Simulation summary

r2SCAN shifted to the HSE06 gap with spin–orbit coupling run on monoclinic Tl2Pb2USe6 in C2/m, monoclinic finished: theoretical E_onset − E_g = 0.12 eV, E_onset (direct absorption, α = 10/μm) = 2.30 eV, direct absorption coefficient at 589 nm = 4.8 per μm, theoretical maximum power conversion efficiency of a 0.5 μm thick solar cell from direct absorption = 25.5 %
DFT-r2SCAN run on tetragonal MnCo5Ga4 in P4/mmm, tetragonal finished: mean net atomic charge of Mn from Bader analysis = 0.52 e, mean net atomic charge of Co from Bader analysis = -0.34 e, mean net atomic charge of Ga from Bader analysis = 0.29 e
r2SCAN+U run on CeBi2O4Te in P4/mmm finished: mean net atomic charge of Ce from Bader analysis = 2.42 e, mean net atomic charge of Bi from Bader analysis = 1.71 e, mean net atomic charge of O from Bader analysis = -1.25 e, mean net atomic charge of Te from Bader analysis = -0.86 e
DFT-PBEsol run on monoclinic CrAu5 in P2/m, monoclinic (remark: not the ground state; doubtful: it relaxed to a cell whose proportions differ from the given one's by over 8%) finished: electronic density of states near the Fermi level (within about 0.2 eV) = 0.428 states/eV per atom, degree of spin polarisation around E_F = 7.57 %, shear modulus (VRH average) = 30.48 GPa, E_VRH = 86.07 GPa, highest spin moment of any atom = 3.699 μB, Voigt-Reuss-Hill Poisson ratio ν_VRH = 0.412